First-principles data

Q: What does self-consistent phonons (a learned potential corrected by r²SCAN, on DFT's structure as the potential relaxed it when warm) give for BaSmCuS3 [Cmcm, orthorhombic]?
A: The SCPH static frequency of the lowest cell-doubling phonon at 300 K with an r2SCAN-corrected MLIP is 12 cm-1, the static frequency of the lowest-lying zone-centre optic mode at 300 K by SCPH with an interatomic potential corrected to the r2SCAN level is 56 cm-1, the static ω of the lowest optical phonon at Γ (if polar, T = 300 K, SCPH, r²SCAN-corrected ML potential) is 56 cm-1, the static ω_min in the supercell (SCPH, r2SCAN-corrected ML potential, T = 300 K) is 12 cm-1, the lattice vibrational entropy at T = 300 K (SCPH, ML force field corrected to r2SCAN) is 210.6 J/(mol K) and the vibrational free energy at 300 K from SCPH with an r2SCAN-corrected potential is -27.2 meV/atom.